First-principles data

BeCu2PbTe4 in I-4 / PET-OMat-S (machine-learned potential) / formation energy: -0.16 eV/atom
BaIr8P4 in I4/m / DFT-r2SCAN / formation energy: -0.58 eV/atom
HfMoSe3Te in P3m1 / DFT (LDA) (remark: doubtful: it includes the strain energy of another functional's geometry) / formation energy: -0.77 eV/atom
SrMnO2I in Cmcm / r2SCAN+U / formation energy: -2.31 eV/atom
Fr2ThI6 in Fm-3m / r2SCAN+rVV10 / formation energy: -1.62 eV/atom
ZnAlNOF6 in Pnma / HSE06+D3 / formation energy: -2.36 eV/atom
PdAu2Se in Cmcm / SCAN+rVV10 (remark: doubtful: it includes the strain energy of another functional's geometry) / formation energy: 0.01 eV/atom
TiTeS in P21/m / r2SCAN+rVV10 / formation energy: -1.17 eV/atom